formula, space group, functional, remark, result
PuRu, Pm-3m, MGGAC, doubtful, magnetic moment per formula unit 4.26 μB
RbKPtC₂, P-3m1, r²SCAN, -, magnetic moment per formula unit 0.00 μB
Co2CuGe3, P21/c, r²SCAN, -, total spin moment 0.77 μB per formula unit
VIn₃O₄Cl₄, Fmm2, r2SCAN0, another spin order may be lower, total spin moment 2.00 μB per formula unit
Co₂NiPt₃, P-3m1, LDA (VWN), -, total spin moment 5.37 μB/formula unit
Ca₂Rh₂Zn, Immm, r²SCAN, -, total spin moment 0.00 μB per formula unit
MnCr₂Se₄, P-1, HISS, doubtful, net magnetic moment per formula unit 0.00 μB
NiZrF₆, Fm-3m, AM05+U, other calculations of this phase find no net moment, magnetic moment 2.0 μB/formula unit
ZrP₂S₆, P4₂/m, PBE, -, magnetic moment per formula unit 0.00 μB
BaPb₇Ti₁₂O₃₂, Cm, HSE06+D3, -, magnetic moment 0.00 μB per formula unit
Mg₇Mn₅V₄O₁₆, P4mm, r2SCAN+U, -, total magnetic moment per formula unit 0.00 μB
LiMgSb, P6₃mc, r2SCAN+rVV10, -, total spin moment 0.00 μB per formula unit